First-principles data

Compound  Method  Remark  Result
α-Al(100)/tetragonal Zn3P2(001)  r2SCAN+rVV10  this method failed a lab check: work of separation  work of separation 0.988 J/m²
trigonal Sb2Te(0001)/tetragonal ZnP2(001)  r2SCAN+rVV10  this method failed a lab check: work of separation  work of separation 0.44 J/m²
Rh(111) on HfO2(110) (polar orthorhombic hafnia structure)  r2SCAN+rVV10  this method failed a lab check: a work of adhesion's change between two substrates  work of separation 1.86 J/m²; interfacial work of adhesion (bounded above by 2γ of the metal) 1.86 J/m²; contact angle θ 108 °
tetragonal MoSi2(001)/orthorhombic YSi(111)  r2SCAN+rVV10  -  work of separation 2.27 J/m²; minimum atom–atom distance between film and substrate 2.30 Å; contact potential difference Φ(film) − Φ(substrate) 0.945 eV
tetragonal ZnSnAs2(110)/tetragonal CuInSe2(110)  r2SCAN+rVV10  -  work of separation 1.33 J/m²; d_min across the interface 2.34 Å; interfacial dipole step Δ_dip -0.08 eV
Fm-3m Ar(111) on P42/mnm SnO2(100)  r2SCAN+rVV10  -  work of separation 0.145 J/m²; minimum atom–atom distance between film and substrate 3.39 Å; interface dipole (ID) -0.215 eV
hexagonal La(0001)/orthorhombic perovskite YScO3(110)  r2SCAN+rVV10  this method failed a lab check: work of separation  work of separation 1.63 J/m²
I4/mmm In(110) on Pnma FeB(110), fit 2  r2SCAN+rVV10  -  work of separation 1.92 J/m²; minimum atom–atom distance between film and substrate 2.44 Å; contact potential difference Φ(film) − Φ(substrate) -0.723 eV
I-42d CuPN2(101) on Fd-3m Si(100)  r2SCAN+rVV10  -  work of separation 2.87 J/m²; minimum atom–atom distance between film and substrate 1.74 Å; interface dipole (ID) 0.161 eV
cubic RuAl(100)/rhombohedral CuFeO2(01-12)  r2SCAN+rVV10  this method failed a lab check: work of separation  work of separation 2.75 J/m²
cubic CsH(100)/rhombohedral Y6WO12(11-20)  r2SCAN+rVV10  -  work of separation 0.899 J/m²; minimum atom–atom distance between film and substrate 2.26 Å; interface dipole (ID) -0.462 eV
hexagonal BN(0001)/cubic AlSb(111)A, fit 3  r2SCAN+rVV10  -  work of separation 0.335 J/m²; minimum atom–atom distance between film and substrate 3.46 Å; interface dipole (ID) -0.477 eV
Cmcm SrSn(111) on Ccce AuSn4(010)  r2SCAN+rVV10  -  work of separation 1.04 J/m²; minimum atom–atom distance between film and substrate 2.74 Å; contact potential difference Φ(film) − Φ(substrate) -0.89 eV
body-centered cubic Li(110)/monoclinic Ti8Se3(001), fit 3  r2SCAN+rVV10  -  work of separation 1.62 J/m²; minimum atom–atom distance between film and substrate 2.48 Å; contact potential difference Φ(film) − Φ(substrate) -0.514 eV
I4/mcm CuAl2(101) on R-3m CdCN2(11-20)  r2SCAN+rVV10  this method failed a lab check: work of separation  work of separation 1.32 J/m²
Cmcm La3TaO7(110) on F-43m GaAs(111)A, fit 2  r2SCAN+rVV10  -  work of separation 1.27 J/m²; minimum atom–atom distance between film and substrate 1.89 Å; interface dipole (ID) -2.62 eV
P-3m1 Cs2PtC2(10-10) on Cmcm Ta3N5(110)  r2SCAN+rVV10  -  work of separation 0.500 J/m²; minimum atom–atom distance between film and substrate 3.20 Å; interface dipole (ID) -2.32 eV
cubic Pd13Te3(110)/rhombohedral KPrS2(10-14)  r2SCAN+rVV10  this method failed a lab check: work of separation  work of separation 1.13 J/m²
orthorhombic BaB2Se6(001)/cubic Na2Se(110)  r2SCAN+rVV10  -  work of separation 0.303 J/m²; minimum atom–atom distance between film and substrate 2.92 Å; interface dipole (ID) 0.700 eV
P-6m2 NbN(10-10) on I-4 Cu2ZnSnSe4(100)  r2SCAN+rVV10  this method failed a lab check: work of separation  work of separation 0.24 J/m²
CaF2-type NiSi2(111)/orthorhombic InGaN2(010) [wurtzite (10-10)]  r2SCAN+rVV10  this method failed a lab check: work of separation  work of separation 2.46 J/m²
Fd-3m ZnFe2O4(110) on Fd-3m Mg2GeO4(110)  r2SCAN+rVV10  -  work of separation 4.05 J/m²; minimum atom–atom distance between film and substrate 1.76 Å; interface dipole (ID) 0.00332 eV
cubic CdTe(111)B/orthorhombic SrCaSn(100)  r2SCAN+rVV10  -  work of separation 1.19 J/m²; minimum atom–atom distance between film and substrate 2.83 Å; interface dipole (ID) 1.94 eV
P-4m2 Si3Ge(110) [diamond structure (100)] on Pa-3 SrN2O6(100)  r2SCAN+rVV10  -  work of separation 0.831 J/m²; minimum atom–atom distance between film and substrate 1.56 Å; interface dipole (ID) -0.0704 eV